r2SCAN meta-GGA gives Y3PdZn3Si2 (P-62m) an electron–phonon coupling constant λ of 0.43, a share of the total EPC constant due to the three lowest-frequency phonon branches of 24 %, a superconducting T_c of 0.46 K, an anisotropic T_c of 0.69 K, a critical temperature T_c estimated with McMillan's equation of 0.55 K and a T_c^AD of 0.56 K.
PBEsol+SOC gives Sc6Te2S (C2/m) an electron–phonon coupling constant λ of 0.29, a share of the total EPC constant due to the three lowest-frequency phonon branches of 22 %, a superconducting T_c of 0.00 K, an anisotropic T_c of 0.00 K, an electronic heat capacity coefficient renormalised by electron-phonon coupling of 18 mJ/(K² mol of formula units) and a N_↑(E_F) + N_↓(E_F) of 0.66 per eV per atom.
DFT (PBEsol) gives ZrTi4N6 (Cmcm) an electron–phonon coupling constant λ of 0.79, a share of the total EPC constant due to the three lowest-frequency phonon branches of 17 %, a superconducting T_c of 13 K, an anisotropic T_c of 15 K, a critical temperature T_c estimated with McMillan's equation of 14 K and a T_c^AD of 15 K.
PBEsol+SOC predicts that La3NiPt2In3 (P-62m) has an electron–phonon coupling constant λ of 0.60, a share of the total EPC constant due to the three lowest-frequency phonon branches of 19 %, a superconducting T_c of 1.8 K, an anisotropic T_c of 2.0 K, a critical temperature T_c estimated with McMillan's equation of 2.0 K and a T_c^AD of 2.1 K.
r2SCAN meta-GGA predicts that TaMoN (P4/nmm) has an electron–phonon coupling constant λ of 0.41, a share of the total EPC constant due to the three lowest-frequency phonon branches of 38 %, a superconducting T_c of 0.48 K, an anisotropic T_c of 5.7 K, a critical temperature T_c estimated with McMillan's equation of 0.56 K and a T_c^AD of 0.56 K.
r2SCAN meta-GGA predicts that TiNbCu4 (Immm) has an electron–phonon coupling constant λ of 0.34, a share of the total EPC constant due to the three lowest-frequency phonon branches of 16 %, a superconducting T_c of 0.00 K, an anisotropic T_c of 0.24 K, an electronic heat capacity coefficient renormalised by electron-phonon coupling of 7.8 mJ/(K² mol of formula units) and a N_↑(E_F) + N_↓(E_F) of 0.41 per eV per atom.
r2SCAN meta-GGA predicts that B2 LuCd has an electron–phonon coupling constant λ of 0.29, a share of the total EPC constant due to the three lowest-frequency phonon branches of 48 %, a superconducting T_c of 0.00 K, an anisotropic T_c of 0.00 K, an electronic heat capacity coefficient renormalised by electron-phonon coupling of 3.6 mJ/(K² mol of formula units) and a N_↑(E_F) + N_↓(E_F) of 0.59 per eV per atom.
r2SCAN meta-GGA gives Zr6ON (R32) an electron–phonon coupling constant λ of 0.54, a share of the total EPC constant due to the three lowest-frequency phonon branches of 9 %, a superconducting T_c of 2.2 K, an anisotropic T_c of 2.5 K, a critical temperature T_c estimated with McMillan's equation of 2.4 K and a T_c^AD of 2.5 K.